Calculated properties

triclinic MgZn2V3O8 [P-1] by r2SCAN+U -> net moment 0.00 μB per atom
tetragonal VW9 [I4/mmm] by r2SCAN -> net moment 0.00 μB per atom
monoclinic Y3Pt5Al6 [C2/m] by r2SCAN -> net moment 0.00 μB per atom
orthorhombic Ti2RuBeP2 [Pmc2_1] by r2SCAN+rVV10 -> net moment 0.00 μB per atom
orthorhombic LaAgO2 [Pnnm] by r2SCANh -> net moment 0.00 μB per atom
tetragonal BaMnSb2 [P4/nmm] by r2SCAN -> net moment 0.00 μB per atom
rock-salt MnO [Fm-3m] by r2SCAN -> net moment 0.00 μB per atom
Gd2Hf5B10C3 [Cmmm] by r2SCAN -> net moment 0.67 μB per atom
L12 NbZn3 by PBE -> net moment 0.00 μB per atom
monoclinic MnCl2·2H2O [C2/m] by r2SCAN+U+rVV10 -> net moment 0.00 μB per atom
rhombohedral Y2PSe [R-3m] by r2SCAN -> net moment 0.00 μB per atom
tetragonal Hf2TiSiO8 [I-4] by r2SCAN+rVV10 -> net moment 0.00 μB per atom
cubic LiHg [Fm-3m] by r2SCAN -> net moment 0.00 μB per atom
hexagonal Pb3SnSiS7 [P6_3] by r2SCAN -> net moment 0.00 μB per atom
orthorhombic CsGdZnSe3 [Cmcm] by r2SCAN+rVV10 -> net moment 0.00 μB per atom
orthorhombic Tl2AuNbO4 [Amm2] by r2SCAN -> net moment 0.00 μB per atom
triclinic NaMoSi2O6 [P-1] by r2SCAN -> net moment 0.00 μB per atom
cubic EuBaHfTiO6 [F-43m], ε_biax = -3% in the (001) plane by PBE -> net moment 0.70 μB per atom
Na3CaZnFe3O8 [P-4] by r2SCAN (remark: the magnetic order is undecided) -> net moment 0.31 μB per atom
orthorhombic CaPdIn4 [Cmcm] by r2SCAN -> net moment 0.00 μB per atom
rhombohedral Fe6Pd6Pt [R-3] by PBE -> net moment 1.54 μB per atom
monoclinic copper thiogallate [P2_1/m] by r2SCAN+rVV10 -> net moment 0.00 μB per atom
rhombohedral LiCr5Se8 [R3m] by r2SCAN -> net moment 1.07 μB per atom
tetragonal UZr2O6 [P4_2/nmc] by r2SCAN (remark: the magnetic order is undecided) -> net moment 0.00 μB per atom